Calculated properties

formula & space group & method & result \\
\hline
Sr3ZnSn3 & C2/m, No. 12 & r²SCAN & mean Bader charge (Sr) 1.34 e; mean Bader charge (Zn) -0.27 e; mean Bader charge (Sn) -1.24 e \\
Cu2FeSbO6 & P1, No. 1 & r2SCAN+U & mean Bader charge (Cu) 1.24 e; mean Bader charge (Fe) 1.97 e; mean Bader charge (Sb) 3.03 e; mean Bader charge (O) -1.25 e \\
Ca2SiS4 & Fddd, No. 70 & r²SCAN & mean Bader charge (Ca) 1.55 e; mean Bader charge (Si) 2.72 e; mean Bader charge (S) -1.46 e \\
Cs3Sr2SnBr9 & P-3m1 & r2SCAN+rVV10 & mean Bader charge (Cs) 0.89 e; mean Bader charge (Sr) 1.56 e; mean Bader charge (Sn) 1.23 e; mean Bader charge (Br) -0.78 e \\